First-principles data

| Compound | Space group | Method | Result |
|---|---|---|---|
| VTe4 (vanadium telluride) | P4/mcc | r²SCAN+SOC | vanadium orbital moment m_orb for S ∥ c 0.001 Bohr magnetons; tellurium orbital moment m_orb for S ∥ c -0.002 Bohr magnetons |
| Hf2FeAl3 intermetallic | R-3m | r²SCAN+SOC | iron orbital moment m_orb for S ∥ c 0.098 Bohr magnetons; local orbital moment on Fe for spin quantisation along the a axis 0.078 Bohr magnetons |
| VNiP (vanadium nickel phosphide) | P-62m | r²SCAN+SOC | orbital moment μL of V with magnetisation parallel to [210] -0.009 Bohr magnetons; V orbital moment for magnetization along the b axis -0.009 Bohr magnetons |
| Th6Mn23-type Y6Fe23 | Fm-3m | r²SCAN+SOC | local orbital moment on Y for spin quantisation along the a axis -0.003 Bohr magnetons |
| Sr2YRuO6 (strontium yttrium ruthenium oxide) | Fm-3m | r²SCAN+SOC | oxygen orbital moment m_orb for S ∥ c 0.003 Bohr magnetons; local orbital moment on O for spin quantisation along the a axis 0.003 Bohr magnetons |
| Y8Co intermetallic | P-62m | r²SCAN+SOC | local orbital moment on Co for spin quantisation along the a axis 0.057 Bohr magnetons |
| LaCo2SbN | Cmcm | r²SCAN+SOC | Co orbital moment for magnetization along the b axis 0.059 Bohr magnetons; N orbital moment for magnetization along the b axis -0.004 Bohr magnetons; cobalt orbital moment m_orb for S ∥ c 0.067 Bohr magnetons; nitrogen orbital moment m_orb for S ∥ c 0.002 Bohr magnetons |
| Fe2NiPt intermetallic | I-4m2 | r²SCAN+SOC | nickel orbital moment m_orb for S ∥ c 0.052 Bohr magnetons; platinum orbital moment m_orb for S ∥ c 0.091 Bohr magnetons |
| TiMo4Cr intermetallic | C2/m | r²SCAN+SOC | Ti orbital moment for magnetization along the b axis -0.005 Bohr magnetons |
| FeRhPtGa intermetallic | I-4m2 | r²SCAN+SOC | local orbital moment on Pt for spin quantisation along the a axis 0.048 Bohr magnetons |
| MoCrNi2 intermetallic | P4/mmm | r²SCAN+SOC | chromium orbital moment m_orb for S ∥ c -0.011 Bohr magnetons; nickel orbital moment m_orb for S ∥ c 0.009 Bohr magnetons; local orbital moment on Ni for spin quantisation along the a axis 0.004 Bohr magnetons |
| YCrB4 (yttrium chromium boride) | Pbam | r²SCAN+SOC | local orbital moment on Cr for spin quantisation along the a axis -0.016 Bohr magnetons; Cr orbital moment for magnetization along the b axis -0.015 Bohr magnetons |
| MnFeSi4 | P4/mmm | r²SCAN+SOC | manganese orbital moment m_orb for S ∥ c 0.004 Bohr magnetons; iron orbital moment m_orb for S ∥ c -0.004 Bohr magnetons; local orbital moment on Fe for spin quantisation along the a axis -0.004 Bohr magnetons |
| V4SbSe8 | I-4m2 | r²SCAN+SOC | vanadium orbital moment m_orb for S ∥ c -0.020 Bohr magnetons; local orbital moment on V for spin quantisation along the a axis -0.020 Bohr magnetons |
| Co2NiRh intermetallic | I-4m2 | r²SCAN+SOC | nickel orbital moment m_orb for S ∥ c 0.037 Bohr magnetons; local orbital moment on Ni for spin quantisation along the a axis 0.040 Bohr magnetons |
| FeNiP4 (iron nickel phosphide) | P2/m | r²SCAN+SOC | Fe orbital moment for magnetization along the b axis 0.006 Bohr magnetons |